First-principles data

r2SCAN+rVV10 run on PtTe2 [P-3m1] finished: permittivity at 633 nm (ε1) = -2.2, permittivity at 633 nm (ε2) = 29
r2SCAN+D4 run on MgCaO2 [R3m], at 4 GPa finished: lowest optical phonon at the zone centre (negative if imaginary) = 103.5 cm⁻¹, mean electronic relative permittivity = 3.075, long-wavelength refractive index (mean over directions) = 1.754, birefringence (extraordinary less ordinary index) = -0.042
r2SCAN+U run on CuNi2O4 [C2/c] finished: bulk modulus = 154 GPa
HSE06+D3 run on C2H6Cd [P21/c], at 0.5 GPa finished: calculated smallest direct gap = 4.972 eV